First-principles data

When Na$_{4}$Pm$_{3}$ErS$_{8}$ [R-3m, no. 166] is calculated with r²SCAN, the DOS effective mass m$_{d}$* of the conduction band is 0.69 m_0, the effective density of states in the conduction band at 300 K is 1.4e+19 cm^-3, the energy offset of the second conduction band from the first is 0.05 eV, the effective mass of holes is 1.3 m_0, the hole DOS mass m$_{dh}$ is 3.2 m_0 and the effective valence band density of states (300 K) is 1.4e+20 cm^-3.
We ran r2SCAN+rVV10 on MgSb2S4 [C2/m] and found that its DOS effective mass m$_{d}$* of the conduction band is 0.44 m_0, its effective density of states in the conduction band at 300 K is 7.2e+18 cm^-3, its energy offset of the second conduction band from the first is 1.11 eV, its effective mass of holes is 0.91 m_0, its hole DOS mass m$_{dh}$ is 1.1 m_0 and its effective valence band density of states (300 K) is 2.9e+19 cm^-3.
When Al$_{2}$TeO$_{6}$ [P321, no. 150] is calculated with r²SCAN, the DOS effective mass m$_{d}$* of the conduction band is 0.47 m_0, the effective density of states in the conduction band at 300 K is 8.1e+18 cm^-3, the energy offset of the second conduction band from the first is 0.87 eV, the effective mass of holes is 5.4 m_0, the hole DOS mass m$_{dh}$ is 11 m_0 and the effective valence band density of states (300 K) is 8.7e+20 cm^-3.
When CsAuUS$_{3}$ [Cmcm, no. 63] is calculated with r2SCAN+rVV10, the DOS effective mass m$_{d}$* of the conduction band is 3.5 m_0, the effective density of states in the conduction band at 300 K is 1.6e+20 cm^-3, the ΔE to next CB (same spin) is 0.00 eV, the exchange splitting between the conduction band minima of the two spin channels is 0.89 eV, the effective mass of holes is 5.7 m_0 and the hole DOS mass m$_{dh}$ is 3.9 m_0.
We ran r2SCAN+rVV10 on Ca4HgCl8 [C2/m] and found that its DOS effective mass m$_{d}$* of the conduction band is 1.8 m_0, its effective density of states in the conduction band at 300 K is 6.3e+19 cm^-3, its energy offset of the second conduction band from the first is 0.06 eV, its effective mass of holes is 2.1 m_0, its hole DOS mass m$_{dh}$ is 6.2 m_0 and its effective valence band density of states (300 K) is 3.9e+20 cm^-3.
When SrBiCuS$_{3}$ [Cmcm, no. 63] is calculated with r²SCAN, the DOS effective mass m$_{d}$* of the conduction band is 2.6 m_0, the effective density of states in the conduction band at 300 K is 1.1e+20 cm^-3, the energy offset of the second conduction band from the first is 0.17 eV, the effective mass of holes is 2.9 m_0, the hole DOS mass m$_{dh}$ is 7.6 m_0 and the effective valence band density of states (300 K) is 5.3e+20 cm^-3.
When Na$_{2}$Tl$_{2}$MnO$_{6}$ [C2/m, no. 12] is calculated with r²SCAN, the DOS effective mass m$_{d}$* of the conduction band is 0.49 m_0, the effective density of states in the conduction band at 300 K is 8.7e+18 cm^-3, the ΔE to next CB (same spin) is 0.78 eV, the effective mass of holes is 6.9 m_0, the hole DOS mass m$_{dh}$ is 6.7 m_0 and the effective valence band density of states (300 K) is 4.4e+20 cm^-3.
When PbSiF6 [R-3m] is calculated with r²SCAN, the DOS effective mass m$_{d}$* of the conduction band is 1.7 m_0, the effective density of states in the conduction band at 300 K is 5.7e+19 cm^-3, the energy offset of the second conduction band from the first is 1.33 eV, the effective mass of holes is 1.8 m_0, the hole DOS mass m$_{dh}$ is 7.3 m_0 and the effective valence band density of states (300 K) is 4.9e+20 cm^-3.
When Cd$_{3}$ZnSe$_{4}$ [P-43m, no. 215] is calculated with r2SCAN+rVV10, the DOS effective mass m$_{d}$* of the conduction band is 0.10 m_0, the effective density of states in the conduction band at 300 K is 8.4e+17 cm^-3, the energy offset of the second conduction band from the first is 2.15 eV, the effective mass of holes is 0.80 m_0, the hole DOS mass m$_{dh}$ is 2.3 m_0 and the effective valence band density of states (300 K) is 8.8e+19 cm^-3.
When CuYSrTe2Se [Cmcm] is calculated with r2SCAN+rVV10, the DOS effective mass m$_{d}$* of the conduction band is 0.55 m_0, the effective density of states in the conduction band at 300 K is 1e+19 cm^-3, the energy offset of the second conduction band from the first is 0.41 eV, the effective mass of holes is 0.60 m_0, the hole DOS mass m$_{dh}$ is 0.81 m_0 and the effective valence band density of states (300 K) is 1.8e+19 cm^-3.
We ran r²SCAN on aluminum oxyfluoride [P4$_{1}$2$_{1}$2, no. 92] and found that its DOS effective mass m$_{d}$* of the conduction band is 0.46 m_0, its effective density of states in the conduction band at 300 K is 7.7e+18 cm^-3, its energy offset of the second conduction band from the first is 4.14 eV, its effective mass of holes is 2.6 m_0, its hole DOS mass m$_{dh}$ is 2.9 m_0 and its effective valence band density of states (300 K) is 1.3e+20 cm^-3.
When Tl$_{3}$Sr$_{2}$PaTe$_{6}$ [C2/m, no. 12] is calculated with r2SCAN+rVV10, the DOS effective mass m$_{d}$* of the conduction band is 19 m_0, the effective density of states in the conduction band at 300 K is 2e+21 cm^-3, the energy offset of the second conduction band from the first is 0.07 eV, the effective mass of holes is 0.55 m_0, the hole DOS mass m$_{dh}$ is 0.54 m_0 and the effective valence band density of states (300 K) is 1e+19 cm^-3.